First-principles data

1. Zr$_2$Sc$_3$S$_8$ (C2/m): r2SCAN unscreened plasma energy of free electrons 1.66 eV, least unscreened plasma energy over polarisations 0.96 eV, lowest plasmon 19.30 eV, sunlight absorbed by an opaque piece 73 %, daylight through a 10 nm film 58 %, width of hyperbolic range 0.19 eV
2. Al$_5$Zn$_3$Ba$_2$ (Ibam): r2SCAN unscreened plasma energy of free electrons 4.39 eV, least unscreened plasma energy over polarisations 3.94 eV, lowest plasmon 11.48 eV, plasmonic quality −ε1/ε2 at 633 nm 0.04, sunlight absorbed by an opaque piece 41 %, daylight through a 10 nm film 22 %
3. Ir$_4$MgB$_4$ (P4$_2$/nmc): r2SCAN unscreened plasma energy of free electrons 3.94 eV, least unscreened plasma energy over polarisations 3.30 eV, sunlight absorbed by an opaque piece 48 %, daylight through a 10 nm film 22 %, width of hyperbolic range 0.00 eV, mean interband ε2 from 800 to 2500 nm 23
4. Sc2Ru4Ga3 (C2/m): r2SCAN unscreened plasma energy of free electrons 2.71 eV, least unscreened plasma energy over polarisations 2.23 eV, lowest plasmon 15.94 eV, sunlight absorbed by an opaque piece 46 %, daylight through a 10 nm film 23 %, width of hyperbolic range 0.00 eV
5. PbNb3S6 (P63/mcm): r2SCAN unscreened plasma energy of free electrons 2.16 eV, least unscreened plasma energy over polarisations 0.55 eV, lowest plasmon 0.77 eV, interband onset 0.34 eV, width of clear window above plasmon 0.64 eV, sunlight absorbed by an opaque piece 67 %
6. YScIrAg (F-43m): r2SCAN unscreened plasma energy of free electrons 4.86 eV, lowest plasmon 12.51 eV, plasmonic quality −ε1/ε2 at 633 nm 0.05, sunlight absorbed by an opaque piece 44 %, daylight through a 10 nm film 38 %, mean interband ε2 from 800 to 2500 nm 27
7. In$_3$Pt (Cmcm): r2SCAN unscreened plasma energy of free electrons 5.26 eV, least unscreened plasma energy over polarisations 4.88 eV, lowest plasmon 12.56 eV, plasmonic quality −ε1/ε2 at 633 nm 0.60, sunlight absorbed by an opaque piece 30 %, daylight through a 10 nm film 15 %
8. Zn$_5$Cu$_7$La (Imm2): r2SCAN unscreened plasma energy of free electrons 4.84 eV, least unscreened plasma energy over polarisations 4.54 eV, lowest plasmon 12.28 eV, plasmonic quality −ε1/ε2 at 633 nm 1.1, sunlight absorbed by an opaque piece 27 %, daylight through a 10 nm film 31 %
9. Al$_4$Au$_3$NiY$_2$ (P-4m2): r2SCAN unscreened plasma energy of free electrons 5.08 eV, least unscreened plasma energy over polarisations 4.15 eV, lowest plasmon 14.31 eV, plasmonic quality −ε1/ε2 at 633 nm 0.51, sunlight absorbed by an opaque piece 38 %, daylight through a 10 nm film 38 %
10. FeCo3 (Fm-3m): r2SCAN unscreened plasma energy of free electrons 8.14 eV, sunlight absorbed by an opaque piece 32 %, daylight through a 10 nm film 24 %, mean interband ε2 from 800 to 2500 nm 9.2
11. Zr$_5$SbP$_2$ (I4/mcm): r2SCAN unscreened plasma energy of free electrons 2.30 eV, least unscreened plasma energy over polarisations 2.11 eV, lowest plasmon 18.12 eV, plasmonic quality −ε1/ε2 at 633 nm 0.08, sunlight absorbed by an opaque piece 45 %, daylight through a 10 nm film 29 %
12. AgRhLa (Cmcm): r2SCAN unscreened plasma energy of free electrons 3.39 eV, least unscreened plasma energy over polarisations 2.70 eV, lowest plasmon 10.95 eV, plasmonic quality −ε1/ε2 at 633 nm 0.09, sunlight absorbed by an opaque piece 44 %, daylight through a 10 nm film 28 %